Calculated properties

| crystal | symmetry | case | functional | remark | result |
|---|---|---|---|---|---|
| AcAgSeO6 | P312 | - | DFT (PBEsol) | without LO-TO splitting | maximum zone-center phonon frequency (no LO-TO splitting) 670 1/cm |
| barium samarium nickel oxide BaSm2NiO5 | Immm, no. 71 | - | r2SCAN meta-GGA | - | average spin moment per Ni atom including induced moments 1.91 μB |
| plutonium selenide PuSe2 | P4/nmm, no. 129 | biaxially strained by +0.5% in the (001) plane | r2SCAN meta-GGA | - | computed band gap 0.00 eV |
| Ho2S3 | Pnma | - | r2SCAN meta-GGA | - | volume 21.2 Å³ per atom |